First-principles data

* Mo2Ru4RhAl (R-3m): PBEsol volume of the unit cell (hexagonal axes) 335.5 Å³, number of atoms in the cell 24
* tetragonal Heusler Rh2FeSb: r2SCAN unit cell volume (Z = 2) 118.9 Å³
* In2GaN3 (P3m1): PBEsol conventional cell volume (Z = 1) 84.72 Å³, volume per atom 14.12 Å³
* Ru2CoAl3 (Pmmm): PBE cell volume (12 atoms) 155.9 Å³
* Pd3Pt5 (Amm2): r2SCAN unit-cell volume (Z = 2) 243.3 Å³
* Hf3InN (Pmmm): PET-OMAD-S (machine-learned potential) volume of the unit cell 88.05 Å³, number of atoms in the cell 5, volume per atom 17.61 Å³
* Ag4InSn2Sb (I4/mmm): MACE-MPA-0 (machine-learned potential) conventional cell volume (16 atoms) 393.4 Å³
* Hf6Os5Hg (P4/mmm): PBEsol unit-cell volume (Z = 1) 208.6 Å³
* CuSnBiTe3 (P2_1/m): r2SCAN unit cell volume (Z = 2) 383.7 Å³, volume per atom 31.97 Å³
* Mg3STe2 (Immm): revPBE volume of the unit cell (12 atoms) 295.6 Å³
* RuPt (Pm-3m): PBEsol conventional cell volume 29.02 Å³, number of formula units Z 1
* C14H10N2O2 (P-1): r²SCAN+rVV10 conventional cell volume 533.1 Å³, number of atoms in the cell 56